DFT results

compound  symmetry  method  remark  result
CdCoCl4  C2/m  rev-vdW-DF2  other calculations of this phase find no net moment  net magnetic moment 3.0 μB/formula unit
TiTa5C6  C2/m  r2SCAN  -  total spin moment per formula unit 0.00 μB
Hg3Au2S4  Pban  r²SCAN+rVV10  -  total magnetic moment per formula unit 0.00 μB
MnPdTe2  R3m  r²SCAN+rVV10  -  magnetic moment 3.75 μB per formula unit
Mn3O2F2  C2/m  r2SCAN  -  magnetic moment per formula unit 0.00 μB
Ti4NbMoAl2  Amm2  r2SCAN  -  magnetic moment per formula unit 0.00 μB
rubidium aluminum molybdate (RbAlMo2O8)  P-3  r2SCAN  -  net moment 0.00 μB per formula unit
Si4B30As4P  P-1  r²SCAN+rVV10  -  magnetic moment 0.00 μB per formula unit
VMo2S3Se3  P3m1  optB88-vdW  another spin order may be lower  total magnetic moment per formula unit 0.82 μB
Co3FeNi4  Cm  r2SCAN  another spin order may be lower  magnetic moment 11.12 μB per formula unit
ScHfTe2  P63/mmc  r2SCAN  -  total spin moment 0.00 μB/formula unit
V3Pb4O13Se  R3m  r2SCAN  another spin order may be lower  total spin moment per formula unit 3.00 μB
ZrWC2  R-3m  r2SCAN  -  magnetic moment 0.00 μB/formula unit
CaTi3Sb4  Fmmm  PBEsol  -  magnetic moment per formula unit 0.00 μB
LiCu2As2  I4/mmm  r²SCAN+rVV10  -  net moment 0.00 μB per formula unit
Sr2CaCoS6  P2_1/c  PBEsol  another spin order may be lower  magnetic moment per formula unit 0.85 μB